Computed values

We ran r²SCAN+U on SrCeEuNbO6 [P-1] and found that its Eu 4f electron count per atom (filled states) is 6.8, its occupied Eu 4f band center relative to the valence band maximum is -0.13 eV, its Nb 4d electron count per atom (filled states) is 2.5, its occupied Nb 4d band center relative to the valence band maximum is -6.56 eV, its O 2p electron count per atom (filled states) is 4.9 and its occupied O 2p band center relative to the valence band maximum is -5.05 eV.

We ran DFT (r2SCAN) on Sc2AgZn3 [#69] and found that its ρλ along the worst axis is 17.6 ×10⁻¹⁶ Ω m².

We ran r²SCAN with HSE06 band edges on tin replacing indium (Sn_In) in ZnInGaO4 [#63] (in the growth that favours it most) and found that its defect formation energy at the valence band maximum (q = +1) is -2.59 eV and its defect formation energy at the valence band maximum (q = 0) is 0.13 eV.

When CaMg5Rh2 [#71] is calculated with DFT (r2SCAN), the ε″ (interband, 3 eV) is 9.0 and the ε″ (interband, 5 eV) is 2.5.

We ran DFT (r2SCAN) on the (001) surface of Sn4GeO5 [#85] and found that its surface energy γ is 0.1 J m⁻².

We ran r²SCAN + SOC on C5H5BBrNO2 [P21/c] and found that its spin splitting of the valence band is 0.00 meV, its spin-splitting coefficient α_VB is 0.00 eV Å, its spin splitting of the conduction band is 0.00 meV and its spin-splitting parameter α of the conduction band is 0.00 eV Å.

When K3Tl(SO4)2 [#164] is calculated with DFT (r2SCAN), the cell volume per atom is 17 Å³ per atom.

When NaHClBr [#8] (-0.75% biaxial strain in the (100) plane) is calculated with hybrid DFT (HSE06), the calculated energy gap is 5.7 eV.